Computed values

Q: What does PBEsol give for PrN [Fm-3m]?
A: The cell volume is 123.2 Å³ and the number of formula units Z is 4.

Q: What does r2SCAN give for LaRh2Bi [R-3m]?
A: The cell volume (hexagonal axes) is 269.0 Å³ and the number of atoms in the cell is 12.

Task: estimate the r2SCAN result for C1b MgAgAs.
Answer: cell volume 241.2 Å³ and number of formula units Z 4

Q: What does r²SCAN+rVV10 give for Cr2SbTe6 [P-31m]?
A: The cell volume (Z = 1) is 249.2 Å³.

Task: estimate the r2SCAN result for ScAl [Fd-3m].
Answer: cell volume (16 atoms) 308.5 Å³

Task: estimate the PBEsol result for Rb2Li2SiO4 [C2/m].
Answer: cell volume 208.5 Å³ and number of atoms in the cell 18

Q: What does r2SCAN give for Zn2AlIn3O8 [R-3m]?
A: The cell volume (hexagonal axes) is 499.3 Å³, the number of atoms in the cell is 42 and the volume per atom is 11.89 Å³.

Task: estimate the r²SCAN+D4 result for HgSe [Pnma].
Answer: cell volume (8 atoms) 221.8 Å³

Task: estimate the HSE06 result for Hg2Be3S5 [R3m].
Answer: cell volume (hexagonal axes, 30 atoms) 552.1 Å³

Task: estimate the PBE result for Ta [Im-3m].
Answer: cell volume (2 atoms) 36.36 Å³

Q: What does r²SCAN+D4 give for Bi2Sb2Te3 [R-3m]?
A: The cell volume (hexagonal axes, 21 atoms) is 707.1 Å³ and the volume per atom is 33.67 Å³.

Q: What does SevenNet-0 (machine-learned potential) give for Ta5NbC6 [P-6]?
A: The cell volume is 146.1 Å³, the number of atoms in the cell is 12 and the volume per atom is 12.17 Å³.